Simulation summary

With DFT (r2SCAN), we obtain for C5ScTa5 (space group #12) a nearest neighbours (Ta–C) of 2.13 Å and a nearest neighbours (Sc–C) of 2.25 Å. With r²SCAN shifted to the HSE06 gap, we obtain for F8NaTl3Zn2 (space group #164) an onset of direct absorption at 1 per μm of 5.14 eV, a computed onset above band gap of 0.07 eV, an onset of direct absorption at 10 per μm of 5.27 eV, a direct absorption at 589 nm of 0.00 per μm and an efficiency of an ideal solar cell 0.5 μm thick by direct absorption of 0.0 %. With DFT (r2SCAN), we obtain for Li4BeO3 (space group Cc) an energy above hull of 29 meV/atom, a cohesive energy of 4.54 eV/atom and a density of 2.05 g/cm³. With hybrid DFT (HSE06), we obtain for CoO5RuSr (space group #15) (remark: without spin-orbit coupling) a complexity factor of the holes in HSE06 of 2.4, a hole mass in HSE06, in the lightest direction of 0.76 mₑ, a hole mass in HSE06, in the heaviest direction of 44.67 mₑ, a least vertical distance from the holes' band to the next, near its edge, in HSE06 of 0.15 eV, an assured complexity factor of the holes in HSE06 of 1.3 and an assured density-of-states mass of the holes in HSE06 of 2.26 mₑ. Calculations on wurtzite CoO (space group P63mc) (at 300 K) with r²SCAN+U yield a cubic forces at classical thermal displacements percent of harmonic of 21, a four phonon percent of heat carrying phonons scattering of 17 and a tunnelling percent of conductivity of 0.00. With HSE06 + SOC, we obtain for holes in Li16N8OTa2 (space group #148) a Seebeck coefficient at 600 K (doping 1e+18 per cm³) of 818 μV/K, a Seebeck coefficient at 600 K (doping 1e+19 per cm³) of 619 μV/K, a Seebeck coefficient at 600 K (doping 1e+20 per cm³) of 421 μV/K and a Seebeck coefficient at 600 K (doping 1e+21 per cm³) of 222 μV/K. Calculations on AuPt/a-ZrO2 with DFT (r2SCAN) (remark: a learned potential made the glass) yield a work function of the parted electrode of 5.25 eV and a unrelaxed work of separation of 0.971 J/m². Calculations on SrMn2Sb2 (space group P-3m1) with r²SCAN+rVV10 yield an isochoric specific heat at 298 K of 0.273 J/(g K).